zirconium diselenide/platinum ditelluride vdW heterojunction / r2SCAN+rVV10 with HSE06 band edges (remark: unreliable, as it has next to no gap) / E_c(ZrSe2) - E_c(PtTe2) -0.739 eV
phosphorene/gallium selenide vdW heterojunction / r2SCAN+rVV10 with HSE06 band edges / E_c(phosphorene) - E_c(GaSe) -0.432 eV
PtSeTe/PtTeS vdW heterojunction / r2SCAN+rVV10 with HSE06 band edges (remark: unreliable, as it has next to no gap) / E_c(PtSeTe) - E_c(PtTeS) 1.09 eV
hafnium nitride chloride/tellurium dioxide vdW heterojunction / r2SCAN+rVV10 with HSE06 band edges / E_c(HfNCl) - E_c(TeO2) -1.157 eV
gallium selenide/gallium germanium telluride vdW heterojunction / r2SCAN+rVV10 with HSE06 band edges / E_c(GaSe) - E_c(GaGeTe) 0.348 eV
platinum diselenide/MoTeSe vdW heterojunction / r2SCAN+rVV10 with HSE06 band edges / E_c(PtSe2) - E_c(MoTeSe) 0.0766 eV
SiH/zirconium diselenide vdW heterojunction / r2SCAN+rVV10 with HSE06 band edges / E_c(SiH) - E_c(ZrSe2) 2.29 eV
PtSTe on Mo0.75W0.25Se2 / r2SCAN+rVV10 with HSE06 band edges / E_c(PtSTe) - E_c(Mo0.75W0.25Se2) -0.061 eV
carbon monofluoride/CdPSe3 vdW heterojunction / r2SCAN+rVV10 with HSE06 band edges / E_c(CF) - E_c(CdPSe3) -0.267 eV
SiH/indium monoselenide vdW heterojunction / r2SCAN+rVV10 with HSE06 band edges / E_c(SiH) - E_c(InSe) 1.44 eV
GeS on WSi2N4 / r2SCAN+rVV10 with HSE06 band edges / E_c(GeS) - E_c(WSi2N4) -0.114 eV
PtTeSe/WTeS vdW heterojunction / r2SCAN+rVV10 with HSE06 band edges / E_c(PtTeSe) - E_c(WTeS) -0.150 eV
bismuth oxychloride/zirconium disulfide vdW heterojunction / r2SCAN+rVV10 with HSE06 band edges / E_c(BiOCl) - E_c(ZrS2) 0.356 eV
phosphorene/hafnium disulfide vdW heterojunction / r2SCAN+rVV10 with HSE06 band edges / E_c(phosphorene) - E_c(HfS2) 0.948 eV
MoSeS on SbI3 / r2SCAN+rVV10 with HSE06 band edges / E_c(MoSeS) - E_c(SbI3) -0.314 eV
Mo0.5W0.5Te2 on In2Se3-oct / r2SCAN+rVV10 with HSE06 band edges (remark: unreliable, as it has next to no gap) / E_c(Mo0.5W0.5Te2) - E_c(In2Se3-oct) 1.48 eV
PtSTe on Mo0.25W0.75S2 / r2SCAN+rVV10 with HSE06 band edges / E_c(PtSTe) - E_c(Mo0.25W0.75S2) 0.106 eV
ZrS3 on phosphorene / r2SCAN+rVV10 with HSE06 band edges / E_c(ZrS3) - E_c(phosphorene) -0.788 eV
MgCl2 on Bi2Te2S / r2SCAN+rVV10 with HSE06 band edges / E_c(MgCl2) - E_c(Bi2Te2S) 3.12 eV
MoSeTe on Mo0.5W0.5S2 / r2SCAN+rVV10 with HSE06 band edges / E_c(MoSeTe) - E_c(Mo0.5W0.5S2) 0.555 eV
molybdenum ditelluride/PtSeS vdW heterojunction / r2SCAN+rVV10 with HSE06 band edges / E_c(MoTe2) - E_c(PtSeS) 0.698 eV